Formula  Space group  Method  Remark  Result
Y2NiAl8  No. 123  r²SCAN  -  total spin moment per formula unit 0.00 μB
MgCd2P2  P-3m1  r²SCAN  -  magnetic moment 0.00 μB/formula unit
Cu3Mg2VO6  No. 12  r2SCAN+rVV10  -  total magnetic moment per formula unit 0.00 μB
Ni4SnAsP2  No. 31  r²SCAN  -  magnetic moment 0.00 μB/formula unit
Li2MgBr4  No. 31  r²SCAN  -  total magnetization 0.00 μB per formula unit
VFe2Co  P4/mmm  r²SCAN  doubtful  magnetic moment per formula unit 5.27 μB
Pt4B  No. 129  r²SCAN  -  total spin moment 0.00 μB per formula unit
CaMoS4  No. 12  r²SCAN  -  magnetic moment 0.00 μB per formula unit